Simulation summary

1. orthorhombic Al1 Hf2 Si1 (No. 38): DFT-r2SCAN states at the Fermi level per eV per atom of its element (Hf 5d) 0.77, states at the Fermi level per eV per atom of its element (Al 3p) 0.14, states at the Fermi level per eV per atom of its element (Si 3p) 0.074
2. trigonal Si1 Te1 (No. 164): r2SCAN+rVV10 states at the Fermi level per eV per atom of its element (Si 3p) 0.077, states at the Fermi level per eV per atom of its element (Te 5s) 0.005, states at the Fermi level per eV per atom of its element (Te 5p) 0.053
3. La4Pt3Ga (Pmm2): DFT-r2SCAN states at the Fermi level per eV per atom of its element (La 5d) 0.88, states at the Fermi level per eV per atom of its element (La 4f) 0.095, states at the Fermi level per eV per atom of its element (Pt 5d) 0.12, states at the Fermi level per eV per atom of its element (Ga 4s) 0.024, states at the Fermi level per eV per atom of its element (Ga 4p) 0.67
4. triclinic Mn2 Se4 Ta1 (No. 2): DFT-r2SCAN states at the Fermi level per eV per atom of its element (Mn 3d) 0.026, states at the Fermi level per eV per atom of its element (Ta 5d) 0.21, states at the Fermi level per eV per atom of its element (Se 4p) 0.032
5. orthorhombic Co1 Fe3 (No. 63): DFT-r2SCAN states at the Fermi level per eV per atom of its element (Fe 3d) 0.25, states at the Fermi level per eV per atom of its element (Co 3d) 0.17
6. monoclinic Co1 Hf2 Pd1 (No. 12): DFT-r2SCAN states at the Fermi level per eV per atom of its element (Hf 5d) 0.52, states at the Fermi level per eV per atom of its element (Co 3d) 0.24, states at the Fermi level per eV per atom of its element (Pd 4d) 0.086
7. rhombohedral Al4 Ge2 La1 Ni1 (No. 166): DFT-r2SCAN states at the Fermi level per eV per atom of its element (La 5d) 0.16, states at the Fermi level per eV per atom of its element (La 4f) 0.050, states at the Fermi level per eV per atom of its element (Ni 3d) 0.14, states at the Fermi level per eV per atom of its element (Al 3p) 0.13, states at the Fermi level per eV per atom of its element (Ge 4s) 0.005, states at the Fermi level per eV per atom of its element (Ge 4p) 0.17
8. orthorhombic Al4 Co1 Hf1 (No. 51): DFT-r2SCAN states at the Fermi level per eV per atom of its element (Hf 5d) 1.33, states at the Fermi level per eV per atom of its element (Co 3d) 0.86, states at the Fermi level per eV per atom of its element (Al 3p) 0.18
9. monoclinic Co3 Ir5 (No. 15): DFT-r2SCAN states at the Fermi level per eV per atom of its element (Co 3d) 0.96, states at the Fermi level per eV per atom of its element (Ir 5d) 0.76
10. orthorhombic Cr3 Ir1 Zr2 (No. 63): DFT-r2SCAN states at the Fermi level per eV per atom of its element (Zr 4d) 0.70, states at the Fermi level per eV per atom of its element (Cr 3d) 0.71, states at the Fermi level per eV per atom of its element (Ir 5d) 0.42
11. Ca2MnGe2 (C2/m): DFT-r2SCAN states at the Fermi level per eV per atom of its element (Ca 3d) 0.19, states at the Fermi level per eV per atom of its element (Mn 3d) 0.36, states at the Fermi level per eV per atom of its element (Ge 4s) 0.019, states at the Fermi level per eV per atom of its element (Ge 4p) 0.14
12. rhombohedral Co1 Pt3 Sb8 (No. 148): DFT-r2SCAN states at the Fermi level per eV per atom of its element (Co 3d) 0.44, states at the Fermi level per eV per atom of its element (Pt 5d) 0.048, states at the Fermi level per eV per atom of its element (Sb 5s) 0.016, states at the Fermi level per eV per atom of its element (Sb 5p) 0.32